When the Mn-Ru-Be compound MnRuBe$_4$ (F$\bar{4}$3m, cubic) is calculated with r2SCAN, the colour CIELAB (L*) is 80, the colour CIELAB (a*) is -4, the colour CIELAB (b*) is 0.00 and the colour CIELAB (C*) is 4. We ran LDA on the (001) face of Cr$_4$SnS$_8$ (chromium tin sulfide) (F$\bar{4}$3m, cubic) (thickness t = 10.0 Å) and found that its net magnetic moment is 0.89 μB per atom. When BeGaNS (P3m1, trigonal) (temperature: 300, grain: 20) is calculated with Boltzmann equation in r²SCAN, the mean lattice thermal conductivity at 300 K by the Boltzmann equation in r2SCAN is 74.00 W/(m K), the lattice thermal conductivity in its worst direction at 300 K by the Boltzmann equation in r2SCAN is 32.68 W/(m K), the ratio of the best direction's lattice thermal conductivity to the worst's at 300 K by the Boltzmann equation in r2SCAN is 2.90, the mean width of the phonons, as a share of their frequency, at 300 K by the Boltzmann equation in r2SCAN is 0.34 %, the share of the lattice thermal conductivity that is tunnelling between modes at 300 K by the Boltzmann equation in r2SCAN is 0.24 % and the mean lattice thermal conductivity in r2SCAN at 300 K in grains of 20 nm is 12.19 W/(m K). We ran r2SCAN on the La-Pd-Pt-In compound La$_3$PdPt$_2$In$_3$ (P$\bar{6}$2m, hexagonal) and found that its nearest neighbours (Pd–In) is 2.81 Å, its nearest neighbours (Pt–In) is 3.00 Å and its nearest neighbours (La–Pt) is 3.12 Å. When Y5CSe4 (I4/mmm) is calculated with r2SCAN, the mean Bader basin volume (Y) is 15.8 Å³, the mean Bader basin volume (C) is 24.1 Å³ and the mean Bader basin volume (Se) is 30.9 Å³. When C$_{11}$H$_9$N$_5$O$_6$ (P$\bar{1}$, triclinic) is calculated with r²SCAN+rVV10, the distance to the next valence band is 0.01 eV. When LaPtSbO$_6$(11$\bar{2}$0) (P312, trigonal) (thickness t = 10.5 Å) is calculated with HSE06, the surface energy is 1.53 J/m². When CuPd2F6 (P42/mnm) is calculated with HSE06, the electronic permittivity is 3.03, the refractive index is 1.74, the birefringence is 0.002, the reflectance below the gap is 0.073 and the electronic polarisability is 11.3 Å³ per formula unit.